Simulation summary

Within DFT (r2SCAN), Ga2Al2SnO8 (C2/m) is found to have a D_calc of 5.14 g/cm3, an energy relative to the most stable decomposition products of 21 meV/atom and a cohesion energy of 5.47 eV/atom.